DFT results

* Ag5BiSe4 (Immm): HSE06 with spin–orbit coupling relaxation-time-normalized electrical conductivity of the undoped crystal at 300 K 0.0022 ×10¹⁸ per Ω m s, relaxation-time-normalized electrical conductivity of the undoped crystal at 600 K 0.29 ×10¹⁸ per Ω m s, relaxation-time-normalized electrical conductivity of the undoped crystal at 900 K 1.8 ×10¹⁸ per Ω m s